Computed values

Within r2SCAN+U, K2NiPd3F12 (space group P1) is found to have a net moment per formula unit of 0.00 μB. Within HSE06+D3, orthorhombic SrSnS₃ (space group Pnma) is found to have a magnetic moment per formula unit of 0.00 μB. monoclinic B₂O₃ (space group C2) was studied in r2SCAN, where its total magnetic moment equals 0.00 μB/formula unit. rhombohedral HfTi₂Cr₂N₅ (space group R3̄m) was studied in HSE06 (remark: not the ground state), where its magnetic moment equals 3.52 μB per formula unit.